Calculated properties

Cs2PdBi2 (No. 63)
functional: HSE06 hybrid DFT
cell volume (20 atoms): 847.6 Å³

MgHgTe2 (C2/m)
functional: MACE-MPA-0 (machine-learned potential)
unit-cell volume: 252.0 Å³
number of formula units Z: 2

TaOs3 (No. 194)
functional: r2SCAN meta-GGA
unit cell volume: 119.2 Å³
number of formula units Z: 2

Ta2MoSe4Te2 (No. 156)
functional: r2SCAN+rVV10
unit-cell volume: 216.5 Å³
number of formula units Z: 1

rhombohedral Sb2Se3 (R-3m)
functional: r2SCAN+D4
volume of the conventional unit cell (hexagonal axes): 410.0 Å³
number of atoms in the cell: 15
volume per atom: 27.33 Å³

Pb6S3SeTe2 (No. 10)
functional: DFT (PBE)
conventional cell volume (Z = 1): 364.3 Å³

Y2In2GaN5 (No. 166)
functional: CHGNet 0.3.0 (machine-learned potential)
unit cell volume (hexagonal axes, Z = 3): 392.2 Å³

mercury tungstate (No. 15)
functional: r2SCAN+rVV10
unit cell volume (24 atoms): 319.9 Å³

CsSbClF3 (No. 61)
functional: r2SCAN meta-GGA
unit cell volume (Z = 8): 1129 Å³

LiSc3O4 (No. 221)
functional: DFT (PBEsol)
conventional cell volume (Z = 1): 81.36 Å³

SrMgPdSi2 (No. 119)
functional: r2SCAN meta-GGA
cell volume V (Z = 2): 197.8 Å³
volume per atom: 19.78 Å³

TiTaRuAl (No. 99)
functional: r2SCAN meta-GGA
unit-cell volume (Z = 1): 63.48 Å³
volume per atom: 15.87 Å³

zirconium dioxide (No. 12)
functional: rigid-ion Morse (force field)
volume of the unit cell (24 atoms): 361.6 Å³
volume per atom: 15.07 Å³

Ce2U5O13 (No. 1)
functional: r2SCAN+U
unit-cell volume: 296.4 Å³
number of formula units Z: 1
volume per atom: 14.82 Å³

VGaSe2 (No. 166)
functional: PET-OMAD-S (machine-learned potential)
cell volume (hexagonal axes, Z = 3): 236.8 Å³

barium monogermanide (No. 2)
functional: r2SCAN meta-GGA
cell volume V: 249.7 Å³
number of atoms in the cell: 8

Zn3WN4 (No. 25)
functional: HSE06 hybrid DFT
cell volume (8 atoms): 101.4 Å³
volume per atom: 12.68 Å³

LiFeSb (No. 129)
functional: DFT (PBEsol)
cell volume V (Z = 2): 99.40 Å³
volume per atom: 16.57 Å³

Y3Au2Zn (No. 123)
functional: DFT (PBEsol)
conventional cell volume: 132.9 Å³
number of formula units Z: 1
volume per atom: 22.15 Å³

KMgNdHg (No. 216)
functional: DFT (PBEsol)
volume of the unit cell (Z = 4): 489.7 Å³

NaCu2O3 (No. 59)
functional: r2SCAN meta-GGA
unit cell volume: 143.0 Å³
number of atoms in the cell: 12
volume per atom: 11.92 Å³

PtLiZn (No. 107)
functional: DFT-LDA
volume of the conventional unit cell (6 atoms): 75.98 Å³

RbIn3C5 (No. 38)
functional: DFT (PBE)
volume of the unit cell: 494.5 Å³
number of atoms in the cell: 18

GaGe2SbTe6 (No. 146)
functional: r2SCAN+rVV10
cell volume V (hexagonal axes, Z = 3): 927.3 Å³

germanium disulfide (No. 137)
functional: DFT-LDA
unit cell volume: 124.4 Å³
number of atoms in the cell: 6
volume per atom: 20.74 Å³

LiSnP (No. 160)
functional: r2SCAN meta-GGA
unit cell volume (hexagonal axes, Z = 6): 422.6 Å³
volume per atom: 23.48 Å³

selenium dioxide (No. 141)
functional: rev-vdW-DF2
volume of the conventional unit cell (Z = 4): 158.7 Å³
volume per atom: 13.22 Å³

Mn4S3Te (No. 8)
functional: vdW-DF-cx
remark: not the ground state
unit cell volume (16 atoms): 376.9 Å³
volume per atom: 23.56 Å³

α-SnO (P4/nmm)
functional: DFT-LDA
cell volume V (Z = 2): 67.79 Å³

La2Ni4GaSi3 (No. 115)
functional: r2SCAN meta-GGA
volume of the unit cell (10 atoms): 163.4 Å³

δ′-dititanium nitride
functional: DFT (PBEsol)
volume of the unit cell (12 atoms): 148.0 Å³

Sr2N2S (No. 141)
functional: r2SCAN meta-GGA
conventional cell volume (Z = 8): 808.4 Å³